DFT results

1L WS2 in contact with Ir (110) was studied in r2SCAN+rVV10 with HSE06 band edges (remark: this method failed a lab check: a barrier's change between two contacts, against spectra), where its electron barrier equals 0.984 eV and its hole barrier equals 1.08 eV.

Within r2SCAN+rVV10 with HSE06 band edges, I4/mmm Pt2Si(101) on P63/mmc MnTe(0001) (remark: this method failed a lab check: a barrier's change between two metals on one substrate) is found to have an electron barrier of 0.98 eV and a hole barrier of 0.08 eV.

Within r2SCAN+rVV10 with HSE06 band edges, a HfC (100)/Rb2HgO2 (001) stack (remark: this method failed a lab check: a barrier's change between two metals on one substrate) is found to have an electron barrier of 2.60 eV and a hole barrier of 0.79 eV.

a-Al2O3 deposited on Ga2AsP was studied in r2SCAN with hybrid band edges (remark: a learned potential made the glass; this method failed its lab check), where its electron barrier equals 2.061 eV and its hole barrier equals 3.374 eV.

GaN (10-10) covered by TaIr3 was studied in r2SCAN with HSE06 band edges (remark: this method failed its lab check), where its electron barrier equals 0.92 eV and its hole barrier equals 2.23 eV.

a LaZn (100)/B4C (010) stack was studied in r2SCAN+rVV10 with HSE06 band edges (remark: this method failed a lab check: a barrier's change between two metals on one substrate), where its electron barrier equals 1.93 eV and its hole barrier equals 1.85 eV.

Within r2SCAN+rVV10 with HSE06 band edges, a TiAl (101)/CaAl4O7 (110) stack (remark: this method failed a lab check: a barrier's change between two metals on one substrate) is found to have an electron barrier of 1.57 eV and a hole barrier of 4.31 eV.

Within r2SCAN with HSE06 band edges, AlP (001) covered by Ru2Si (remark: this method failed a lab check: a barrier's change between two contacts on one III–V crystal; this method failed a lab check: a barrier's change between two nitrides or other such compounds on Si or Ge) is found to have an electron barrier of 0.696 eV and a hole barrier of 1.56 eV.